1. In4BiSb3 (space group P-43m): LDA cell volume V 275.7 Å³, number of formula units Z 1, volume per atom 34.47 Å³
2. B19 WIr: r²SCAN+D3(BJ) volume of the unit cell 58.89 Å³, number of formula units Z 2
3. Pb5GeSi2 (space group Cm): PET-OMat-S (machine-learned potential) unit cell volume (16 atoms) 552.6 Å³
4. Ta2TiO6 (space group Cm): MACE-MPA-0 (machine-learned potential) cell volume (Z = 4) 421.0 Å³, volume per atom 11.69 Å³
5. ZrTiSi2 (space group Pmn21): GGA-PBEsol volume of the unit cell (8 atoms) 127.2 Å³
6. ordered Sn0.5Si2.5C (space group Amm2): rSCAN conventional cell volume (16 atoms) 252.5 Å³
7. Pb4Zn4Se7Te (space group P3m1): PET-OMat-S (machine-learned potential) cell volume V 501.7 Å³, number of formula units Z 1
8. BaLaCuTe3 (space group P2_1/m): r²SCAN+rVV10 conventional cell volume 416.3 Å³, number of atoms in the cell 12
9. AlVMoO6 (space group P4_2nm): r²SCAN+U unit-cell volume (Z = 2) 178.9 Å³
10. Sn2GeSiP4 (space group I-4): GGA-PBEsol volume of the conventional unit cell (16 atoms) 338.3 Å³
11. Ba3MoO3N2 (space group I4cm): r²SCAN+rVV10 conventional cell volume (Z = 4) 651.2 Å³, volume per atom 18.09 Å³
12. dolomite-type MgCd(CO3)2: r²SCAN cell volume V (hexagonal axes) 309.0 Å³, number of atoms in the cell 30, volume per atom 10.30 Å³